ordered Mg0.5Cd0.25Zn0.25Se (P-4m2) was studied in r2SCAN+D4 (remark: without LO-TO splitting), where its top zone-centre optical mode equals 337 cm⁻¹.

chalcopyrite CuTlTe2 (-1.5% biaxial strain in the (001) plane, other dimensions held) was studied in DFT (PBEsol) (remark: without LO-TO splitting), where its top zone-centre optical mode equals 197 cm⁻¹.

RbBaPO4 (Pnma) was studied in DFT (r2SCAN) (remark: without LO-TO splitting), where its top zone-centre optical mode equals 1064 cm⁻¹.

Zn2GeTe4 (I-4) was studied in hybrid DFT (HSE06) (remark: without LO-TO splitting), where its top zone-centre optical mode equals 244 cm⁻¹.